When In3Ga2P2Sb3 (R3m) is calculated with r2SCAN meta-GGA, the cell volume V (hexagonal axes) is 867.7 Å³ and the number of formula units Z is 3.
When NaFeP2S7 (C2) is calculated with DFT (PBE), the unit cell volume is 533.5 Å³, the number of atoms in the cell is 22 and the volume per atom is 24.25 Å³.
We ran BEEF-vdW on Bi2O2Se (I4/mmm) and found that its unit cell volume is 195.7 Å³ and its number of formula units Z is 2.
When Ti3W3SiGe2 (P-62m) is calculated with DFT (PBE), the volume of the conventional unit cell is 140.8 Å³ and the number of formula units Z is 1.
When Ca2IrAgC (calcium iridium silver carbide) (P4/mmm) is calculated with SCAN, the volume of the conventional unit cell is 99.68 Å³, the number of formula units Z is 1 and the volume per atom is 19.94 Å³.
When Ag3NbS2Se2 (Cmm2) is calculated with PET-OMat-S (machine-learned potential), the conventional cell volume (Z = 2) is 465.2 Å³.
We ran DFT (PBEsol) on SiSn (Fm-3m) and found that its volume of the conventional unit cell is 174.1 Å³, its number of formula units Z is 4 and its volume per atom is 21.76 Å³.
When PbSiGe2 (R3m) is calculated with DFT (PBE), the unit-cell volume (hexagonal axes) is 329.8 Å³ and the number of formula units Z is 3.